Within r2SCAN meta-GGA, YScInN$_{3}$ in Pm is found to have a unit cell volume of 155.7 Å³ and a number of atoms in the cell of 12.

K2LiBP2 in Immm was studied in r²SCAN+rVV10, where its unit cell volume (12 atoms) equals 303.8 Å³.

Within r²SCAN+U, BaCu$_{2}$O$_{4}$ in Fmmm is found to have a conventional cell volume of 438.5 Å³, a number of formula units Z of 4 and a volume per atom of 15.66 Å³.

weberite-type Ba$_{2}$U$_{2}$O$_{7}$ was studied in r²SCAN+U, where its unit-cell volume equals 763.4 Å³ and its number of atoms in the cell equals 44.

PbZnSSe in Pmm2 was studied in PET-MAD-S 1.6 (machine-learned potential), where its cell volume V (Z = 1) equals 103.7 Å³.

Within SevenNet-0 (machine-learned potential), RuIr$_{3}$Co$_{2}$ in P$\bar{1}$ (remark: not the ground state) is found to have a volume of the unit cell of 80.32 Å³, a number of atoms in the cell of 6 and a volume per atom of 13.39 Å³.

Within DFT (PBEsol), Pd2InP in Pmn21 is found to have a volume of the unit cell of 131.4 Å³, a number of formula units Z of 2 and a volume per atom of 16.42 Å³.

ordered TaAs$_{0.5}$P$_{0.5}$ in Imm2 was studied in DFT (PBE), where its volume of the conventional unit cell (8 atoms) equals 133.8 Å³ and its volume per atom equals 16.73 Å³.

Within r²SCAN+rVV10, Ag$_{2}$SnSe$_{2}$S in Cmc2$_{1}$ is found to have a conventional cell volume of 624.7 Å³ and a number of atoms in the cell of 24.

Within r2SCAN meta-GGA, MoIrCuAl$_{6}$ in I4mm is found to have a unit cell volume (Z = 2) of 306.2 Å³.

Within r2SCAN meta-GGA, Na3TaSe4 in I-42m is found to have a volume of the conventional unit cell (Z = 2) of 512.4 Å³.

Within optPBE-vdW, Hg$_{3}$STe$_{2}$ in Cmc2$_{1}$ is found to have a volume of the conventional unit cell of 811.5 Å³ and a number of atoms in the cell of 24.

Within PET-OMat-S (machine-learned potential), chalcopyrite CuInSe$_{2}$ in I$\bar{4}$2d is found to have a unit cell volume of 405.7 Å³ and a number of atoms in the cell of 16.

HfGeCl$_{8}$ in P$\bar{1}$ was studied in HSEsol, where its cell volume (Z = 2) equals 687.0 Å³.

W3Mo2S10 in Cm was studied in rVV10, where its conventional cell volume (30 atoms) equals 556.0 Å³ and its volume per atom equals 18.53 Å³.

Within DFT (PBE), rutile (TiO$_{2}$) is found to have a unit cell volume of 64.07 Å³, a number of formula units Z of 2 and a volume per atom of 10.68 Å³.

Within r2SCAN meta-GGA, Ca$_{2}$ZnSn in Fm$\bar{3}$m is found to have a cell volume (Z = 4) of 426.7 Å³.

Rh$_{2}$PdZn$_{3}$ in P4/mmm was studied in r²SCAN+D3(BJ)-ATM, where its unit cell volume (6 atoms) equals 80.28 Å³.

W$_{4}$Ru$_{3}$Ir in Fmm2 was studied in PET-OMAD-S (machine-learned potential), where its conventional cell volume equals 465.7 Å³ and its number of atoms in the cell equals 32.

Within r2SCAN meta-GGA, TiNb$_{4}$ in R$\bar{3}$m is found to have a cell volume V (hexagonal axes) of 267.4 Å³ and a number of formula units Z of 3.

Within DFT-LDA, Nb4Co3Ir in I4/mmm is found to have a unit cell volume of 222.2 Å³ and a number of formula units Z of 2.

Within r²SCAN+U, Ba$_{2}$CrF$_{6}$ in I4/mmm is found to have a unit cell volume (Z = 2) of 279.4 Å³.

InGa$_{4}$Sb$_{3}$P$_{2}$ in Imm2 was studied in DFT (PBEsol), where its cell volume V equals 519.1 Å³ and its number of formula units Z equals 2.

CaPd5AlGa in Fmm2 was studied in PET-OMAD-S (machine-learned potential), where its unit-cell volume (Z = 4) equals 493.3 Å³.

Within DFT (PBEsol), orthorhombic perovskite BaTiO$_{3}$ is found to have a unit-cell volume (Z = 2) of 126.9 Å³ and a volume per atom of 12.69 Å³.

Within r²SCAN+D4, Nb4Te2O13(TeO3) in P21 is found to have a unit cell volume (46 atoms) of 635.7 Å³.

Within OFR2, Fe3Si in Fm-3m is found to have a volume of the conventional unit cell (16 atoms) of 170.2 Å³.

Within r2SCAN meta-GGA, Al5Ag7Dy in Imm2 is found to have a conventional cell volume of 451.9 Å³ and a number of formula units Z of 2.

Within PW91, SrIr$_{2}$ in Fd$\bar{3}$m is found to have a volume of the conventional unit cell of 467.1 Å³, a number of atoms in the cell of 24 and a volume per atom of 19.46 Å³.

Within HSE06 hybrid DFT, LaCuAuAg in R3m is found to have a unit cell volume (hexagonal axes, 12 atoms) of 264.8 Å³.

Within r2SCAN meta-GGA, La$_{3}$Y$_{2}$In$_{3}$ in Immm is found to have a cell volume V (16 atoms) of 506.9 Å³.

Within HSE06 hybrid DFT, In$_{4}$BPAs$_{4}$ in Imm2 is found to have a unit cell volume (20 atoms) of 490.9 Å³.